Simulation summary

Crystal & Space group & Method & Result \\
\hline
trigonal MnLi$_{2}$N$_{2}$ & P$\bar{3}$m1, No. 164 & r2SCAN shifted to the HSE06 gap & computed E$_{onset}$ − E$_{g}$ 0.24 eV; direct absorption edge (α = 10 μm⁻¹) 2.42 eV; coefficient of direct absorption for 589 nm light 0.030 per μm; η$_{max}$ of an ideal 0.5 μm thick solar cell (direct transitions only) 15.4 % \\
orthorhombic CsSb & P2$_{1}$2$_{1}$2$_{1}$, No. 19 & r2SCAN+rVV10 shifted to the HSE06 gap & computed E$_{onset}$ − E$_{g}$ 0.08 eV; coefficient of direct absorption for 589 nm light 11 per μm; η$_{max}$ of an ideal 0.5 μm thick solar cell (direct transitions only) 30.1 % \\
rhombohedral Zn$_{2}$Cd$_{2}$NaAs$_{3}$ & R$\bar{3}$m, No. 166 & r2SCAN shifted to the HSE06 gap & computed E$_{onset}$ − E$_{g}$ 0.06 eV; direct absorption edge (α = 10 μm⁻¹) 1.92 eV; coefficient of direct absorption for 589 nm light 19 per μm; η$_{max}$ of an ideal 0.5 μm thick solar cell (direct transitions only) 10.2 % \\
tetragonal TaRb$_{2}$Br$_{5}$Cl & I4mm, No. 107 & r2SCAN+rVV10 shifted to the HSE06 gap & computed E$_{onset}$ − E$_{g}$ 0.28 eV; direct absorption edge (α = 10 μm⁻¹) 2.67 eV; coefficient of direct absorption for 589 nm light 0.27 per μm; η$_{max}$ of an ideal 0.5 μm thick solar cell (direct transitions only) 6.5 % \\
RbNpTiO5 & C2/c & r2SCAN shifted to the HSE06 gap & computed E$_{onset}$ − E$_{g}$ 0.25 eV; direct absorption edge (α = 10 μm⁻¹) 3.11 eV; coefficient of direct absorption for 589 nm light 0.00 per μm; η$_{max}$ of an ideal 0.5 μm thick solar cell (direct transitions only) 4.7 % \\
Ca2YbSbBr3 & P4/mmm & r2SCAN+rVV10 shifted to the HSE06 gap & computed E$_{onset}$ − E$_{g}$ 0.00 eV; direct absorption edge (α = 10 μm⁻¹) 1.91 eV; coefficient of direct absorption for 589 nm light 16 per μm; η$_{max}$ of an ideal 0.5 μm thick solar cell (direct transitions only) 26.1 % \\
trigonal MoW$_{2}$Te$_{2}$S$_{4}$ & P3m1, No. 156 & r2SCAN+rVV10 shifted to the HSE06 gap & computed E$_{onset}$ − E$_{g}$ 1.04 eV; coefficient of direct absorption for 589 nm light 23 per μm; η$_{max}$ of an ideal 0.5 μm thick solar cell (direct transitions only) 0.3 % \\
triclinic CuLiKBr$_{4}$ & P$\bar{1}$, No. 2 & r2SCAN+rVV10 shifted to the HSE06 gap & computed E$_{onset}$ − E$_{g}$ 0.03 eV; direct absorption edge (α = 10 μm⁻¹) 2.20 eV; coefficient of direct absorption for 589 nm light 2.7 per μm; η$_{max}$ of an ideal 0.5 μm thick solar cell (direct transitions only) 20.4 % \\
monoclinic AcCeBaN$_{3}$ & P2$_{1}$/m, No. 11 & r2SCAN shifted to the HSE06 gap & computed E$_{onset}$ − E$_{g}$ 0.32 eV; direct absorption edge (α = 10 μm⁻¹) 2.36 eV; coefficient of direct absorption for 589 nm light 0.48 per μm; η$_{max}$ of an ideal 0.5 μm thick solar cell (direct transitions only) 17.0 % \\
chursinite (Hg$_{3}$AsO$_{4}$) & - & r2SCAN shifted to the HSE06 gap & computed E$_{onset}$ − E$_{g}$ 1.06 eV; direct absorption edge (α = 10 μm⁻¹) 3.47 eV; coefficient of direct absorption for 589 nm light 0.00 per μm; η$_{max}$ of an ideal 0.5 μm thick solar cell (direct transitions only) 4.9 % \\
triclinic C$_{20}$H$_{23}$N$_{3}$O$_{6}$S$_{2}$ & P1, No. 1 & r2SCAN+rVV10 shifted to the HSE06 gap & computed E$_{onset}$ − E$_{g}$ 0.12 eV; direct absorption edge (α = 10 μm⁻¹) 2.24 eV; coefficient of direct absorption for 589 nm light 0.00 per μm; η$_{max}$ of an ideal 0.5 μm thick solar cell (direct transitions only) 16.0 % \\
monoclinic Pb$_{3}$Rb$_{2}$O$_{6}$ & C2/m, No. 12 & r2SCAN shifted to the HSE06 gap & computed E$_{onset}$ − E$_{g}$ 0.28 eV; direct absorption edge (α = 10 μm⁻¹) 2.26 eV; coefficient of direct absorption for 589 nm light 0.00 per μm; η$_{max}$ of an ideal 0.5 μm thick solar cell (direct transitions only) 11.7 % \\
trigonal Cr$_{2}$Tl$_{3}$RbCl$_{9}$ & P$\bar{3}$m1, No. 164 & r2SCAN+U+rVV10 shifted to the HSE06 gap & computed E$_{onset}$ − E$_{g}$ 0.02 eV; direct absorption edge (α = 10 μm⁻¹) 0.64 eV; coefficient of direct absorption for 589 nm light 0.13 per μm; η$_{max}$ of an ideal 0.5 μm thick solar cell (direct transitions only) 12.5 % \\
orthorhombic TaSrO$_{2}$N & Ima2, No. 46 & r2SCAN shifted to the HSE06 gap & computed E$_{onset}$ − E$_{g}$ 0.01 eV; direct absorption edge (α = 10 μm⁻¹) 2.97 eV; η$_{max}$ of an ideal 0.5 μm thick solar cell (direct transitions only) 25.7 % \\
Ra2PtH4 & I4/mmm & r2SCAN shifted to the HSE06 gap & computed E$_{onset}$ − E$_{g}$ 0.07 eV; direct absorption edge (α = 10 μm⁻¹) 2.59 eV; coefficient of direct absorption for 589 nm light 0.00 per μm; η$_{max}$ of an ideal 0.5 μm thick solar cell (direct transitions only) 10.7 % \\
monoclinic Np$_{2}$AcNa$_{3}$Te$_{6}$ & C2/m, No. 12 & r2SCAN+rVV10 shifted to the HSE06 gap & computed E$_{onset}$ − E$_{g}$ 0.55 eV; direct absorption edge (α = 10 μm⁻¹) 2.22 eV; coefficient of direct absorption for 589 nm light 6.1 per μm; η$_{max}$ of an ideal 0.5 μm thick solar cell (direct transitions only) 15.8 % \\
K2CrS3 & C2/c & r2SCAN+rVV10 shifted to the HSE06 gap & computed E$_{onset}$ − E$_{g}$ 0.07 eV; direct absorption edge (α = 10 μm⁻¹) 2.11 eV; coefficient of direct absorption for 589 nm light 9.9 per μm; η$_{max}$ of an ideal 0.5 μm thick solar cell (direct transitions only) 30.8 % \\
triclinic C$_{44}$H$_{26}$ & P$\bar{1}$, No. 2 & r2SCAN+rVV10 shifted to the HSE06 gap & computed E$_{onset}$ − E$_{g}$ 0.02 eV; direct absorption edge (α = 10 μm⁻¹) 2.57 eV; coefficient of direct absorption for 589 nm light 0.00 per μm; η$_{max}$ of an ideal 0.5 μm thick solar cell (direct transitions only) 13.1 % \\
tetragonal CuSr$_{2}$NSe & P4/mmm, No. 123 & r2SCAN shifted to the HSE06 gap & computed E$_{onset}$ − E$_{g}$ 0.69 eV; direct absorption edge (α = 10 μm⁻¹) 2.44 eV; coefficient of direct absorption for 589 nm light 6.4 per μm; η$_{max}$ of an ideal 0.5 μm thick solar cell (direct transitions only) 14.4 % \\
Tc2O2F3 & C2/c & r2SCAN shifted to the HSE06 gap & computed E$_{onset}$ − E$_{g}$ 0.00 eV; direct absorption edge (α = 10 μm⁻¹) 1.21 eV; coefficient of direct absorption for 589 nm light 19 per μm; η$_{max}$ of an ideal 0.5 μm thick solar cell (direct transitions only) 33.4 % \\
marcasite FeS$_{2}$ & Pnnm, No. 58 & r2SCAN shifted to the HSE06 gap & computed E$_{onset}$ − E$_{g}$ 0.68 eV; direct absorption edge (α = 10 μm⁻¹) 3.00 eV; coefficient of direct absorption for 589 nm light 0.00 per μm; η$_{max}$ of an ideal 0.5 μm thick solar cell (direct transitions only) 4.1 % \\
ZnAlSbTe & R3m & r2SCAN+rVV10 shifted to the HSE06 gap & computed E$_{onset}$ − E$_{g}$ 0.31 eV; direct absorption edge (α = 10 μm⁻¹) 3.12 eV; coefficient of direct absorption for 589 nm light 0.22 per μm; η$_{max}$ of an ideal 0.5 μm thick solar cell (direct transitions only) 14.7 % \\
tetragonal Bi$_{2}$O$_{2}$ICl & P4mm, No. 99 & r2SCAN shifted to the HSE06 gap + spin-orbit coupling & computed E$_{onset}$ − E$_{g}$ 0.62 eV; direct absorption edge (α = 10 μm⁻¹) 3.05 eV; coefficient of direct absorption for 589 nm light 0.00 per μm; η$_{max}$ of an ideal 0.5 μm thick solar cell (direct transitions only) 9.6 % \\
triclinic Mn$_{2}$C$_{3}$O$_{9}$ & P$\bar{1}$, No. 2 & r2SCAN+U shifted to the HSE06 gap & computed E$_{onset}$ − E$_{g}$ 0.15 eV; direct absorption edge (α = 10 μm⁻¹) 2.67 eV; coefficient of direct absorption for 589 nm light 0.00 per μm; η$_{max}$ of an ideal 0.5 μm thick solar cell (direct transitions only) 10.3 % \\